DFT results

Crystal	Symmetry	System	Method	Remark	Result
half-Heusler ScNiBi	F-43m	Sn on Bi's site, in the growth that favours it most	r2SCAN with HSE06 band edges	Its formation energy is below zero at every Fermi level, so either the crystal takes up this defect in bulk, or a competing phase that would limit it isn't listed	defect formation energy at the valence band maximum (q = 0) -0.42 eV; defect formation energy at the valence band maximum (q = -1) -0.41 eV
Sn₂TeS₃	C2/m, #12	Te vacancy (V_Te), at the defect's most favorable μ limit	r2SCAN+rVV10 with HSE06 band edges	further charges may be stable	defect formation energy at the valence band maximum (q = +2) -0.34 eV
calcium phosphide Ca₅P₈	C2/m, #12	As-for-P substitution (As_P), Wyckoff position 4i (0.28, 0, 0.74), at the chemical potential limit that most favours the defect	r2SCAN with HSE06 band edges	-	defect formation energy at the valence band maximum (q = +1) 0.28 eV; defect formation energy at the valence band maximum (q = 0) -0.02 eV
RuPS	P2₁/c, #14	P vacancy (V_P), at the defect's most favorable μ limit	r2SCAN with HSE06 band edges	further charges may be stable	defect formation energy at the valence band maximum (q = -1) 3.18 eV; defect formation energy at the valence band maximum (q = -2) 4.57 eV; defect formation energy at the valence band maximum (q = -3) 6.26 eV
strontium yttrium gallium oxide Sr₆Y₂Ga₄O₁₅	C2, #5	La-for-Sr substitution (La_Sr), Wyckoff site 2b, x = 0, y = 0.94, z = 0.5, growth conditions minimizing the defect formation energy	r2SCAN with HSE06 band edges	further charges may be stable	defect formation energy at the valence band maximum (q = +1) -3.50 eV
barium titanium oxide BaTiO₃	C222₁, #20	C-for-O substitution (C_O), 8c site (0.0, 0.16, 0.92), most favorable growth conditions for this defect	r2SCAN with HSE06 band edges	-	defect formation energy at the valence band maximum (q = -1) 6.46 eV; defect formation energy at the valence band maximum (q = -2) 8.88 eV
calcium zinc oxide CaZn₃O₄	Cm, #8	Cl-for-O substitution (Cl_O), 2a position (0.31, 0, 0.29), optimal growth conditions for forming this defect	r2SCAN with HSE06 band edges	further charges may be stable	defect formation energy at the valence band maximum (q = +1) -2.52 eV
orpiment (As₂S₃)	P2₁/c, #14	Ge-for-As substitution (Ge_As), lattice site 4e (0.38, 0.18, 0.01), growth environment where the defect forms most readily	r2SCAN+rVV10 with HSE06 band edges	-	defect formation energy at the valence band maximum (q = +1) 0.36 eV; defect formation energy at the valence band maximum (q = 0) 1.16 eV; defect formation energy at the valence band maximum (q = -1) 2.25 eV
Y2Mo3O12	Pba2	Cl on O's site, site 4c at 0.18 0.37 0.64, in the growth that favours it most	r2SCAN with HSE06 band edges	-	defect formation energy at the valence band maximum (q = +1) -2.02 eV; defect formation energy at the valence band maximum (q = 0) 2.04 eV; defect formation energy at the valence band maximum (q = -1) 7.52 eV
wurtzite CdTe	P63mc	F on Te's site, in the growth that favours it most	r2SCAN+rVV10 with HSE06 band edges	-	defect formation energy at the valence band maximum (q = +1) 0.58 eV; defect formation energy at the valence band maximum (q = 0) 2.07 eV; defect formation energy at the valence band maximum (q = -1) 2.88 eV
Li₈N₂Te	I4₁md, #109	Si-for-N substitution (Si_N), at the defect's most favorable μ limit	r2SCAN with HSE06 band edges	further charges may be stable	defect formation energy at the valence band maximum (q = +3) 0.64 eV; defect formation energy at the valence band maximum (q = 0) 3.86 eV; defect formation energy at the valence band maximum (q = -1) 5.86 eV
TiGeO₄	Cmmm, #65	interstitial O (Oᵢ), at the defect's most favorable μ limit	r2SCAN with HSE06 band edges	further charges may be stable	defect formation energy at the valence band maximum (q = 0) 3.79 eV; defect formation energy at the valence band maximum (q = -1) 6.80 eV; defect formation energy at the valence band maximum (q = -2) 8.94 eV
zinc indium gallium oxide ZnInGaO₄	R3m, #160	Sb-for-Ga substitution (Sb_Ga), at the defect's most favorable μ limit	r2SCAN with HSE06 band edges	-	defect formation energy at the valence band maximum (q = +2) -3.37 eV; defect formation energy at the valence band maximum (q = 0) 1.79 eV
orthorhombic CaZrO3	Pnma	Zr vacancy, in the growth that favours it most	r2SCAN with HSE06 band edges	-	defect formation energy at the valence band maximum (q = -3) 12.16 eV; defect formation energy at the valence band maximum (q = -4) 13.96 eV
Sr3TeS2	Immm	N on S's site, in the growth that favours it most	r2SCAN+rVV10 with HSE06 band edges	-	defect formation energy at the valence band maximum (q = +1) 1.63 eV; defect formation energy at the valence band maximum (q = 0) 1.82 eV; defect formation energy at the valence band maximum (q = -1) 2.85 eV
mercury cadmium sulfide HgCdS₂	Pmn2₁, #31	antisite S on the Cd sublattice (S_Cd), at the defect's most favorable μ limit	r2SCAN+rVV10 with HSE06 band edges	further charges may be stable	defect formation energy at the valence band maximum (q = +2) 0.89 eV; defect formation energy at the valence band maximum (q = +1) 1.08 eV; defect formation energy at the valence band maximum (q = 0) 1.86 eV
γ-Si₃N₄	Fd-3m, #227	S-for-N substitution (S_N), at the defect's most favorable μ limit	r2SCAN with HSE06 band edges	-	defect formation energy at the valence band maximum (q = +1) 1.08 eV
CaAl₂O(BO₃)₂	R-3c, #167	O vacancy (V_O), 6a position (0, 0, 0.25), optimal growth conditions for forming this defect	r2SCAN with HSE06 band edges	further charges may be stable	defect formation energy at the valence band maximum (q = +1) -0.98 eV; defect formation energy at the valence band maximum (q = 0) 1.51 eV
silver indium aluminum oxide Ag₂InAlO₄	P-3m1, #164	In vacancy (V_In), at the chemical potentials of the host's decomposition phases	r2SCAN with HSE06 band edges	further charges may be stable	defect formation energy at the valence band maximum (q = +1) 4.24 eV; defect formation energy at the valence band maximum (q = -1) 5.30 eV; defect formation energy at the valence band maximum (q = -2) 5.92 eV; defect formation energy at the valence band maximum (q = -3) 7.15 eV
SiS2	P21/c	S vacancy, site 4e at 0.25 0.14 0.49, in the growth that favours it most	r2SCAN+rVV10 with HSE06 band edges	-	defect formation energy at the valence band maximum (q = +2) -0.33 eV; defect formation energy at the valence band maximum (q = 0) 1.24 eV; defect formation energy at the valence band maximum (q = -1) 4.80 eV; defect formation energy at the valence band maximum (q = -2) 8.94 eV
Ruddlesden-Popper Ba2SnO4	I4/mmm	Sn on Ba's site, in the growth that favours it most	r2SCAN with HSE06 band edges	-	defect formation energy at the valence band maximum (q = +1) 0.34 eV; defect formation energy at the valence band maximum (q = 0) 1.82 eV
wurtzite-derived CdGeN₂	-	In-for-Cd substitution (In_Cd), at the chemical potentials of the host's decomposition phases	r2SCAN with HSE06 band edges	-	defect formation energy at the valence band maximum (q = +1) -2.29 eV; defect formation energy at the valence band maximum (q = 0) -0.05 eV
alpha-Al2O3	R-3c	interstitial Si, in the growth that favours it most	r2SCAN with HSE06 band edges	-	defect formation energy at the valence band maximum (q = +4) -9.68 eV; defect formation energy at the valence band maximum (q = -1) 19.16 eV; defect formation energy at the valence band maximum (q = -2) 25.34 eV; defect formation energy at the valence band maximum (q = -3) 34.03 eV; defect formation energy at the valence band maximum (q = -4) 41.51 eV
anhydrite (CaSO₄)	Cmcm, #63	Na-for-Ca substitution (Na_Ca), at the defect's most favorable μ limit	r2SCAN with HSE06 band edges	further charges may be stable	defect formation energy at the valence band maximum (q = 0) 1.09 eV; defect formation energy at the valence band maximum (q = -1) 2.80 eV
strontium tin sulfide SrSnS₃	Pnma, #62	interstitial H (Hᵢ), at the defect's most favorable μ limit	r2SCAN with HSE06 band edges	further charges may be stable	defect formation energy at the valence band maximum (q = +1) -0.05 eV; defect formation energy at the valence band maximum (q = -1) 3.25 eV
Cd₅TeS₄	I-4m2, #119	antisite Te on the Cd sublattice (Te_Cd), 2a position (0, 0, 0), optimal growth conditions for forming this defect	r2SCAN+rVV10 with HSE06 band edges	further charges may be stable	defect formation energy at the valence band maximum (q = +2) 1.85 eV; defect formation energy at the valence band maximum (q = +1) 1.74 eV; defect formation energy at the valence band maximum (q = 0) 2.09 eV; defect formation energy at the valence band maximum (q = -1) 3.35 eV; defect formation energy at the valence band maximum (q = -2) 4.84 eV
GaAlN2	I-42d	N on Al's site, in the growth that favours it most	r2SCAN with HSE06 band edges	-	defect formation energy at the valence band maximum (q = +2) 5.72 eV; defect formation energy at the valence band maximum (q = +1) 6.89 eV; defect formation energy at the valence band maximum (q = 0) 9.30 eV; defect formation energy at the valence band maximum (q = -1) 11.92 eV; defect formation energy at the valence band maximum (q = -2) 16.07 eV
columbite-type MgV₂O₆	Pbcn, #60	O vacancy (Vac_O), Wyckoff 8d, x = 0.08, y = 0.12, z = 0.6, optimal growth conditions for forming this defect	r2SCAN with HSE06 band edges	further charges may be stable	defect formation energy at the valence band maximum (q = +2) -3.05 eV; defect formation energy at the valence band maximum (q = +1) -0.48 eV
α-TeO₂	P4₁2₁2, #92	Ho-for-Te substitution (Ho_Te), at the defect's most favorable μ limit	r2SCAN with HSE06 band edges	-	defect formation energy at the valence band maximum (q = -1) 3.09 eV
potassium lithium aluminum phosphide K₂LiAlP₂	Ibam, #72	P vacancy (V_P), at the defect's most favorable μ limit	r2SCAN with HSE06 band edges	-	defect formation energy at the valence band maximum (q = +3) -0.25 eV; defect formation energy at the valence band maximum (q = +2) -0.41 eV; defect formation energy at the valence band maximum (q = +1) -0.03 eV; defect formation energy at the valence band maximum (q = 0) 1.82 eV; defect formation energy at the valence band maximum (q = -1) 4.42 eV; defect formation energy at the valence band maximum (q = -2) 7.38 eV
PtN₂S₂	C2/m, #12	P-for-N substitution (P_N), at the chemical potentials of the host's decomposition phases	r2SCAN+rVV10 with HSE06 band edges	-	defect formation energy at the valence band maximum (q = 0) 3.15 eV
silver indium aluminum telluride Ag₂InAlTe₄	I-4, #82	F-for-Te substitution (F_Te), at the defect's most favorable μ limit	r2SCAN+rVV10 with HSE06 band edges	further charges may be stable	defect formation energy at the valence band maximum (q = +1) 1.60 eV; defect formation energy at the valence band maximum (q = 0) 2.36 eV; defect formation energy at the valence band maximum (q = -1) 2.95 eV